formula & symmetry & case & method & remark & result \\
\hline
orthorhombic Cu$_{2}$LiO$_{3}$ & Pmmn & - & r2SCAN & - & Im ε$_{inter}$ at ħω = 3 eV 9.6; Im ε$_{inter}$ at ħω = 5 eV 1.6 \\
orthorhombic PbRb$_{2}$CsBr$_{5}$ & Immm & - & r2SCAN+rVV10 shifted to the HSE06 gap & - & absorption threshold for vertical transitions at α = 1 μm⁻¹ 3.47 eV; calculated absorption onset relative to the band gap 0.09 eV; absorption threshold for vertical transitions at α = 10 μm⁻¹ 3.47 eV; absorption coefficient at 589 nm from direct transitions 0.00 per μm; ideal solar cell efficiency for a 0.5 μm thick absorber with direct absorption only 1.4 % \\
orthorhombic BaH$_{4}$P$_{2}$O$_{4}$ & Ccce & hole-type charge carriers & HSE06 with spin–orbit coupling & - & maximum power factor per unit relaxation time (PF/τ) at room temperature 8.2 ×10¹⁰ W/(m K² s); maximum power factor per unit relaxation time (PF/τ) at 600 K 16 ×10¹⁰ W/(m K² s); maximum power factor per unit relaxation time (PF/τ) at 900 K 21 ×10¹⁰ W/(m K² s) \\
monoclinic VHf$_{3}$O$_{8}$ & C2/m & point defect Va$_{O}^{0}$ (site 3 of 3), 36-atom cell & r2SCAN & - & total magnetization of the cell 5 μ_B; highest spin moment of any atom 1.558 μ_B \\
monoclinic CaTlNaS$_{2}$ & C2/m & - & r2SCAN & without LO-TO splitting & highest Γ-point phonon frequency 239 cm-1 \\
monoclinic Sr$_{5}$Ge$_{2}$N$_{6}$ (11$\bar{2}$) surface & C2/c & - & r2SCAN & - & surface ionization energy 3.0 eV \\
orthorhombic Hg$_{2}$STe & Pmn2$_{1}$ & at 1.5 GPa & B3PW91 & - & calculated VBM–CBM gap 0.3 eV \\
Ba2ZrTcO6 & Fm-3m & - & r2SCAN & - & E$_{f}$ -3.0 eV/atom \\
orthorhombic ZnCdO$_{2}$ & Cmc2$_{1}$ & - & r2SCAN & - & mean polar LO phonon energy 58 meV \\
FeNbO3F & P21/m & at 300 K & r2SCAN+U & - & κ$_{ph}$ ∥ a 2.3 W/(m K); lattice thermal conductivity κ$_{l}$ in the b direction 3.0 W/(m K); κ$_{ph}$ ∥ c 3.4 W/(m K) \\
monoclinic Si$_{3}$O$_{4}$N$_{2}$H$_{2}$ & C2/c & - & r2SCAN+rVV10 & - & ρ 2.51 g/cc; energy above the convex hull of competing phases 23 meV per atom; energy of cohesion 5.67 eV/atom \\
hexagonal RhTiGe & P$\bar{6}$2m & - & r2SCAN & - & mean atomic volume 15 Å3/atom \\